Ti3TaN2 (Cmcm, no. 63); r2SCAN; conventional cell volume (24 atoms): 301.7 Å³
YGa31O48 (P1, no. 1); r²SCANh; conventional cell volume (Z = 1): 753.6 Å³; volume per atom: 9.420 Å³